Simulation summary

r2SCAN run on K4Mn3Br12 (space group I4/m) finished: formation energy = -1.45 eV/atom
r2SCAN run on thulium oxyselenide (space group I4/mmm) finished: density = 8.92 g/cm³, energy above competing phases = 44 meV/atom
MACE-MPA-0 (machine-learned potential) run on Co4NiSi10 (space group Immm), +1.6% (001) biaxial strain finished: volume = 13.3 Å³/atom
r2SCAN run on C3N3Ta4W2 (space group R-3m) finished: density = 15.15 g/cm³, energy above competing phases = 170 meV/atom, cohesive energy = 7.76 eV/atom, states at Fermi level = 0.15 per eV per atom